W2Be17 (space group R-3m, #166)
functional: r2SCAN meta-GGA
states at Fermi level with spin-orbit coupling: 0.27 per eV per atom
cohesive energy with spin-orbit coupling: 4.30 eV/atom

Ni4Pt4Cu (space group I4/mmm)
functional: r2SCAN meta-GGA
states at Fermi level with spin-orbit coupling: 1.04 per eV per atom
cohesive energy with spin-orbit coupling: 4.80 eV/atom

Ce3Pt5Si (space group Imma)
functional: r2SCAN meta-GGA
states at Fermi level with spin-orbit coupling: 1.11 per eV per atom

La4NiBi2 (space group I4/mmm)
functional: r2SCAN+rVV10
states at Fermi level with spin-orbit coupling: 0.83 per eV per atom

Cs2TlMnBr6 (space group Fm-3m, #225)
functional: r2SCAN+U+rVV10
states at Fermi level with spin-orbit coupling: 0.16 per eV per atom

Y4TiIr5 (space group P4/mmm, #123)
functional: r2SCAN meta-GGA
states at Fermi level with spin-orbit coupling: 0.39 per eV per atom
cohesive energy with spin-orbit coupling: 6.11 eV/atom

MgMnPdAu (space group F-43m, #216)
functional: r2SCAN meta-GGA
states at Fermi level with spin-orbit coupling: 0.29 per eV per atom

Sc5GaSb3 (space group Pnma, #62)
functional: r2SCAN meta-GGA
states at Fermi level with spin-orbit coupling: 0.75 per eV per atom

CaPu2F7 (space group R-3m)
functional: r2SCAN meta-GGA
states at Fermi level with spin-orbit coupling: 0.78 per eV per atom

TaNi9Sn2 (space group P4/mmm, #123)
functional: r2SCAN meta-GGA
states at Fermi level with spin-orbit coupling: 0.32 per eV per atom

BaZnBiAs (space group I4/mmm, #139)
functional: r2SCAN+rVV10
states at Fermi level with spin-orbit coupling: 0.17 per eV per atom

TiNi2Pt (space group Cmcm, #63)
functional: r2SCAN meta-GGA
states at Fermi level with spin-orbit coupling: 0.23 per eV per atom
cohesive energy with spin-orbit coupling: 5.39 eV/atom

FeRhPdPt (space group I-4m2, #119)
functional: r2SCAN meta-GGA
states at Fermi level with spin-orbit coupling: 0.53 per eV per atom

Sr6AgAu2N (space group P2_1/c, #14)
functional: r2SCAN meta-GGA
states at Fermi level with spin-orbit coupling: 0.52 per eV per atom

Na2AgPuBr8 (space group P2/m, #10)
functional: r2SCAN+rVV10
states at Fermi level with spin-orbit coupling: 0.14 per eV per atom

Ta2MnNi9 (space group P4/mmm, #123)
functional: r2SCAN meta-GGA
states at Fermi level with spin-orbit coupling: 0.18 per eV per atom
cohesive energy with spin-orbit coupling: 5.22 eV/atom

Hf3FeAl3Ge2 (space group P-62m, #189)
functional: r2SCAN meta-GGA
states at Fermi level with spin-orbit coupling: 0.52 per eV per atom

CaLa2Pt2 (space group P4/mbm, #127)
functional: r2SCAN meta-GGA
states at Fermi level with spin-orbit coupling: 0.77 per eV per atom
cohesive energy with spin-orbit coupling: 5.01 eV/atom

Cr2Pd9Sb (space group P4/mmm, #123)
functional: r2SCAN meta-GGA
states at Fermi level with spin-orbit coupling: 0.92 per eV per atom

SrIr4Ga2Ge4 (space group I-42m)
functional: r2SCAN meta-GGA
states at Fermi level with spin-orbit coupling: 0.016 per eV per atom

Sc2Pt4GaSi3 (space group P-4m2, #115)
functional: r2SCAN meta-GGA
states at Fermi level with spin-orbit coupling: 0.48 per eV per atom

Ca2Au4InGa3 (space group P-4m2, #115)
functional: r2SCAN meta-GGA
states at Fermi level with spin-orbit coupling: 0.40 per eV per atom

PdTeSe4 (space group C2/m)
functional: r2SCAN+rVV10
states at Fermi level with spin-orbit coupling: 0.21 per eV per atom

Hf3Fe8Sn (space group R3m)
functional: r2SCAN meta-GGA
states at Fermi level with spin-orbit coupling: 0.40 per eV per atom

Ca2ZrPt4Ge3 (space group P-4m2, #115)
functional: r2SCAN meta-GGA
states at Fermi level with spin-orbit coupling: 0.52 per eV per atom

mitrofanovite Pt3Te4
functional: r2SCAN+rVV10
states at Fermi level with spin-orbit coupling: 0.30 per eV per atom

delafossite CoPtO2
functional: r2SCAN+U
states at Fermi level with spin-orbit coupling: 0.10 per eV per atom

Ti6CuTe2 (space group P-62m, #189)
functional: r2SCAN meta-GGA
states at Fermi level with spin-orbit coupling: 0.52 per eV per atom

SrPtGeSi2 (space group I4mm, #107)
functional: r2SCAN meta-GGA
states at Fermi level with spin-orbit coupling: 0.28 per eV per atom

Cs2Hg2GeBr4 (space group I4/mmm, #139)
functional: r2SCAN+rVV10
states at Fermi level with spin-orbit coupling: 0.003 per eV per atom

La4Bi2O (space group I4/mmm, #139)
functional: r2SCAN+rVV10
states at Fermi level with spin-orbit coupling: 0.65 per eV per atom

Sc4NiRh2Au (space group R-3m, #166)
functional: r2SCAN meta-GGA
states at Fermi level with spin-orbit coupling: 0.58 per eV per atom